First-principles data

We ran PBEsol on KRbZnSe2 (Ima2) and found that its unit cell volume is 602.7 Å³, its number of formula units Z is 4 and its volume per atom is 30.13 Å³.
We ran PBEsol on LiNbO3-type TiFeO₃ and found that its volume of the unit cell (hexagonal axes) is 303.2 Å³, its number of formula units Z is 6 and its volume per atom is 10.11 Å³.
We ran r2SCAN+D3(BJ) on Nb₂Te (P4/nmm) and found that its cell volume V is 128.0 Å³, its number of formula units Z is 2 and its volume per atom is 21.33 Å³.
We ran r2SCAN+rVV10 on ThAg₂ (P6/mmm) and found that its unit cell volume (Z = 1) is 67.47 Å³.